Crystal  Space group  Method  Result
MnLuGe2  Cmmm  r²SCAN  average net Bader charge per Lu atom 1.57 e; average net Bader charge per Mn atom 0.44 e; average net Bader charge per Ge atom -1.01 e
LiAgZrF6  P-31c  r²SCAN  average net Bader charge per Li atom 0.92 e; average net Bader charge per Ag atom 0.84 e; average net Bader charge per Zr atom 2.86 e; average net Bader charge per F atom -0.77 e
Sn5Co2La4  C2/m  r²SCAN  average net Bader charge per La atom 1.36 e; average net Bader charge per Co atom -0.40 e; average net Bader charge per Sn atom -0.93 e
La4IrSe2S  P2/m  r²SCAN+rVV10  average net Bader charge per La atom 1.58 e; average net Bader charge per Ir atom -2.03 e; average net Bader charge per Se atom -1.40 e; average net Bader charge per S atom -1.49 e
GaMnCoO4  P4122  r²SCAN+U  average net Bader charge per Co atom 1.38 e; average net Bader charge per Mn atom 1.82 e; average net Bader charge per Ga atom 1.98 e; average net Bader charge per O atom -1.30 e
Ca2GaBiSb  Pmmn  r²SCAN+rVV10  average net Bader charge per Ca atom 1.39 e; average net Bader charge per Ga atom -0.54 e; average net Bader charge per Bi atom -0.81 e; average net Bader charge per Sb atom -1.43 e
Cs4AtCl3  Cmmm  r²SCAN+rVV10  average net Bader charge per Cs atom 0.84 e; average net Bader charge per At atom -0.76 e; average net Bader charge per Cl atom -0.86 e
OsNi3La2Si4  P-4m2  r²SCAN  average net Bader charge per La atom 1.53 e; average net Bader charge per Ni atom -0.62 e; average net Bader charge per Os atom -1.62 e; average net Bader charge per Si atom 0.11 e